We ran r2SCAN on Sr<sub>2</sub>Au<sub>7</sub>In [P-4m2, No. 115] and found that its compression modulus is 77 GPa.